Within first-order quasi-harmonic phonons in HSE06 (with r²SCAN's k-mesh correction), zinc-blende Ge0.5Si0.5 is found to have a HSE06 bulk modulus (Reuss average) at 300 K of 83.4 GPa, a mean αL (HSE06, 300–1000 K) of 4.9 10⁻⁶/K, an αL (directional avg., 300 K, HSE06) of 4.0 10⁻⁶/K, a HSE06 Grüneisen parameter γ at 300 K of 0.62, an isobaric molar heat capacity at 300 K using the HSE06 hybrid functional of 21.4 J/(mol K) and a HSE06 thermal pressure coefficient at 300 K of 1.02 MPa/K.
Within r2SCAN meta-GGA, orthorhombic NiP2 (nickel phosphide) (space group Pnnm) is found to have an energy above the convex hull of 0.0 meV atom⁻¹, an E_coh per atom of 4.24 eV atom⁻¹, an electronic DOS g(EF) of 0.19 per eV per atom, a bare Sommerfeld coefficient of 1.32 mJ/(mol K²) and a crystal density of 4.87 g cm⁻³. Measurements on NiP2 (phase not stated) find a density of 4.7 g/cm³ (synthesised at 65 kbar).
Within r2SCAN meta-GGA, tetragonal Ti2RuB2 (titanium ruthenium boride) (space group P4/mbm) is found to have an energy above the convex hull of 48 meV atom⁻¹, an E_coh per atom of 6.57 eV atom⁻¹, an electronic DOS g(EF) of 0.17 per eV per atom, a bare Sommerfeld coefficient of 1.95 mJ/(mol K²) and a crystal density of 6.67 g cm⁻³.
tetragonal Ta-Ni-Rh-Cu compound TaNiRhCu (space group I-4m2) was studied in r2SCAN meta-GGA, where its energy above the convex hull equals 4 meV atom⁻¹, its E_coh per atom equals 5.85 eV atom⁻¹, its electronic DOS g(EF) equals 0.44 per eV per atom, its bare Sommerfeld coefficient equals 4.16 mJ/(mol K²), its crystal density equals 12.72 g cm⁻³ and its formation energy with SOC equals -0.365 eV atom⁻¹.
orthorhombic Y3AuC (yttrium gold carbide) (space group Pnma) was studied in r2SCAN meta-GGA, where its energy above the convex hull equals 21 meV atom⁻¹, its E_coh per atom equals 5.30 eV atom⁻¹, its electronic DOS g(EF) equals 0.75 per eV per atom, its bare Sommerfeld coefficient equals 8.90 mJ/(mol K²), its crystal density equals 6.93 g cm⁻³ and its formation energy with SOC equals -0.632 eV atom⁻¹.
tetragonal Co-Au-Sn compound CoAuSn (space group I4/mmm) was studied in PBEsol+DMFT, where its Sommerfeld coefficient γ equals 9.249 mJ/(mol K²).
Within r²SCAN, quasi-harmonic to first order, at constant pressure, with the electrons' part, if any, Cr4SnSe8 (space group F-43m) is found to have a constant-pressure heat capacity Cp at 300 K computed with the r2SCAN functional of 308 J/(mol K).
Within r²SCAN+rVV10, Cs3Pb2CeS6 (space group C2/m) is found to have an energy above the convex hull of 45 meV atom⁻¹, an E_coh per atom of 3.91 eV atom⁻¹, an electronic DOS g(EF) of 0.54 per eV per atom, a bare Sommerfeld coefficient of 15.4 mJ/(mol K²), a crystal density of 5.18 g cm⁻³ and a formation energy with SOC of -1.259 eV atom⁻¹.
monoclinic Ca-Au-Zn compound Ca2AuZn2 (space group C2/m) was studied in r2SCAN meta-GGA, where its energy above the convex hull equals 40 meV atom⁻¹, its E_coh per atom equals 2.60 eV atom⁻¹, its electronic DOS g(EF) equals 0.55 per eV per atom, its bare Sommerfeld coefficient equals 6.45 mJ/(mol K²), its crystal density equals 5.84 g cm⁻³ and its formation energy with SOC equals -0.504 eV atom⁻¹.
Within PBEsol+DMFT, ZrTiSi4 (space group C2/m) is found to have a Sommerfeld coefficient γ of 9.486 mJ/(mol K²).
Within r²SCAN+rVV10, quasi-harmonic to first order, at constant pressure, with the electrons' part, if any, monoclinic Bi4As3Se (space group Pm) is found to have a constant-pressure heat capacity Cp at 300 K computed with the r2SCAN functional of 202.4 J/(mol K).
Within r²SCAN+rVV10, MnZr6Cl15 (space group Im-3m) is found to have an energy above the convex hull of 41 meV atom⁻¹, an E_coh per atom of 4.65 eV atom⁻¹, an electronic DOS g(EF) of 0.05 per eV per atom, a bare Sommerfeld coefficient of 2.4 mJ/(mol K²) and a crystal density of 3.56 g cm⁻³.
monoclinic AgCuO2 (silver copper oxide) (space group P2_1/c) ([100]–[010] shear strain: +5.4%) was studied in PBEsol+DMFT, where its Sommerfeld coefficient γ equals 3.840 mJ/(mol K²).
tetragonal Pd-Au-Bi compound Pd9AuBi2 (space group P4/mmm) was studied in r2SCAN meta-GGA, where its energy above the convex hull equals 5 meV atom⁻¹, its E_coh per atom equals 3.94 eV atom⁻¹, its electronic DOS g(EF) equals 0.53 per eV per atom, its bare Sommerfeld coefficient equals 15.0 mJ/(mol K²), its crystal density equals 13.08 g cm⁻³ and its formation energy with SOC equals -0.162 eV atom⁻¹.
orthorhombic Nb-Al compound Nb5Al (space group Cmmm) was studied in PBEsol+DMFT, where its Sommerfeld coefficient γ equals 13.704 mJ/(mol K²).
V12AlAs3 (space group Pmmm) was studied in r2SCAN meta-GGA, where its energy above the convex hull equals 27 meV atom⁻¹, its E_coh per atom equals 4.70 eV atom⁻¹, its electronic DOS g(EF) equals 1.10 per eV per atom, its bare Sommerfeld coefficient equals 41.6 mJ/(mol K²) and its crystal density equals 6.78 g cm⁻³.
Within r2SCAN meta-GGA, PtCuAg2 (space group R3m) is found to have an energy above the convex hull of 68 meV atom⁻¹, an E_coh per atom of 3.85 eV atom⁻¹, an electronic DOS g(EF) of 0.33 per eV per atom, a bare Sommerfeld coefficient of 3.12 mJ/(mol K²), a crystal density of 12.88 g cm⁻³ and a formation energy with SOC of -0.017 eV atom⁻¹.
Within r²SCAN+rVV10, amorphous Ge35Se65 (remark: a learned potential made the glass) is found to have a vibrational entropy S_vib at 300 K of 4.75 k_B per atom and a vibrational zero-point energy of 28.7 meV atom⁻¹.
TiVInC (space group P-6m2) was studied in PBEsol+DMFT, where its Sommerfeld coefficient γ equals 8.068 mJ/(mol K²).
cubic Ca-Y-Au-Zn compound CaYAuZn (space group F-43m) was studied in r2SCAN meta-GGA, where its energy above the convex hull equals 68 meV atom⁻¹, its E_coh per atom equals 3.36 eV atom⁻¹, its electronic DOS g(EF) equals 0.58 per eV per atom, its bare Sommerfeld coefficient equals 5.44 mJ/(mol K²), its crystal density equals 7.07 g cm⁻³ and its formation energy with SOC equals -0.598 eV atom⁻¹.
Within PBEsol+DMFT, tetragonal Pd-Ni-Sn compound PdNiSn (space group P4/nmm) is found to have a Sommerfeld coefficient γ of 2.091 mJ/(mol K²).
monoclinic In-Sn-Bi compound In8Sn2Bi (space group C2/m) was studied in r2SCAN meta-GGA, where its E_coh per atom equals 2.48 eV atom⁻¹, its electronic DOS g(EF) equals 0.47 per eV per atom, its bare Sommerfeld coefficient equals 12.1 mJ/(mol K²), its crystal density equals 7.39 g cm⁻³ and its formation energy with SOC equals 0.064 eV atom⁻¹.
Within r²SCAN+rVV10, monoclinic BaZnAs (barium zinc arsenide) (space group C2/m) is found to have an energy above the convex hull of 107 meV atom⁻¹, an E_coh per atom of 3.21 eV atom⁻¹, an electronic DOS g(EF) of 0.06 per eV per atom, a bare Sommerfeld coefficient of 0.42 mJ/(mol K²) and a crystal density of 5.32 g cm⁻³.
orthorhombic AlCrS3 (aluminum chromium sulfide) (space group Pnma) was studied in r2SCAN meta-GGA, where its vibrational entropy S_vib at T = 50 K equals 6.5 J/(mol K), its vibrational entropy S_vib at T = 100 K equals 27.0 J/(mol K), its vibrational entropy S_vib at T = 200 K equals 75.0 J/(mol K), its vibrational entropy S_vib at T = 298 K equals 114.5 J/(mol K), its vibrational entropy S_vib at T = 600 K equals 194.5 J/(mol K) and its vibrational entropy S_vib at T = 1000 K equals 256.5 J/(mol K).
The (010) surface of KRuPb2O6 (space group P21/c) (6.3 Å film) was studied in PBEsol+DMFT, where its Sommerfeld coefficient γ equals 23.96 mJ/(mol K²).
orthorhombic PtCa2GeSi2 (space group Fmmm) was studied in r2SCAN meta-GGA, where its energy above the convex hull equals 9 meV atom⁻¹, its E_coh per atom equals 4.67 eV atom⁻¹, its electronic DOS g(EF) equals 0.32 per eV per atom, its bare Sommerfeld coefficient equals 4.56 mJ/(mol K²), its crystal density equals 5.28 g cm⁻³ and its formation energy with SOC equals -0.821 eV atom⁻¹.
The (100) surface of LaTiGe (space group P4/nmm) (8.2 Å film) was studied in PBEsol+DMFT, where its Sommerfeld coefficient γ equals 10.080 mJ/(mol K²).
Within r2SCAN meta-GGA, orthorhombic Ir-Zr-In compound Ir2ZrIn (space group Pmmm) is found to have an energy above the convex hull of 67 meV atom⁻¹, an E_coh per atom of 6.25 eV atom⁻¹, an electronic DOS g(EF) of 0.24 per eV per atom, a bare Sommerfeld coefficient of 2.28 mJ/(mol K²), a crystal density of 14.21 g cm⁻³ and a formation energy with SOC of -0.640 eV atom⁻¹.
tetragonal Cd3SiO5 (space group P4/nmm) was studied in r²SCAN, harmonic, at constant volume, where its isochoric heat capacity at 298 K from r2SCAN harmonic lattice dynamics equals 172.8 J/(mol K).
Within PBEsol+DMFT, C11b Cr2Al (space group I4/mmm) is found to have a Sommerfeld coefficient γ of 9.819 mJ/(mol K²).
Within r2SCAN meta-GGA, tetragonal Li3Pd4Sb (lithium palladium antimonide) (space group I4/mmm) is found to have an energy above the convex hull of 7 meV atom⁻¹, an E_coh per atom of 3.49 eV atom⁻¹, an electronic DOS g(EF) of 0.28 per eV per atom, a bare Sommerfeld coefficient of 5.20 mJ/(mol K²), a crystal density of 8.19 g cm⁻³ and a formation energy with SOC of -0.529 eV atom⁻¹.
Within r2SCAN meta-GGA, orthorhombic TiSm2O5 is found to have a vibrational entropy S_vib at T = 50 K of 10.4 J/(mol K), a vibrational entropy S_vib at T = 100 K of 40.0 J/(mol K), a vibrational entropy S_vib at T = 200 K of 105.6 J/(mol K), a vibrational entropy S_vib at T = 298 K of 162.4 J/(mol K), a vibrational entropy S_vib at T = 600 K of 283.2 J/(mol K) and a vibrational entropy S_vib at T = 1000 K of 380.8 J/(mol K).